We ran r2SCAN on hexagonal BiRhLa (P-62m) and found that its states at Fermi level with spin-orbit coupling is 0.43 per eV per atom.

When CaIr2P (I41/amd) is calculated with r2SCAN, the mean interband ε2 from 800 to 2500 nm is 30.

We ran r2SCAN on orthorhombic PtMg₄La (Pmma) and found that its formation energy is -0.49 eV per atom.

We ran r²SCAN with HSE06 band edges on a H interstitial in tetragonal VZnAgO₄ (I-4) and found that its unpaired electrons (charge +1) is 0.00, its unpaired electrons (charge 0) is 1 and its unpaired electrons (charge -1) is 0.00.

We ran r2SCAN on a (111) slab of orthorhombic BeTa₄B₃ (Pmm2) and found that its surface energy is 3.43 J/m².

When Ag migration by the interstitial mechanism in 2H-AgCoO2 (P63/mmc) (charge: 1, path: the easiest) is calculated with HSE06 on a learned potential's paths, the migration barrier is 0.13 eV.

We ran r2SCAN on a (111) slab of double perovskite WMgBa₂O₆ (Fm-3m) (top layer half a layer of Mg, then BaO₃, from the bulk band edges) and found that its surface ionization energy is 4.21 eV.

When a (011) slab of orthorhombic Gd₅La₃O₁₂ (I2₁2₁2₁) (top layer GdO₂, then LaGdO₂, from the bulk band edges) is calculated with r2SCAN, the surface electron affinity is 0.60 eV.

When monoclinic Zn₁₃Nb (C2/m) is calculated with r2SCAN, the volume is 15.5 Å³ per atom.

When hexagonal SnCuBa (P6₃/mmc) is calculated with vdW-DF-C09, the formation energy is -0.40 eV per atom.

When orthorhombic Ir₂V₃Ta₃ (Pmm2) is calculated with r2SCAN, the formation energy is -0.48 eV per atom.

When rhombohedral Ga₂CaN₂ (R-3m) (temperature: 300) is calculated with PBEsol, the lattice thermal conductivity along c at 300 K by the Boltzmann equation in PBEsol is 19.14 W/(m K).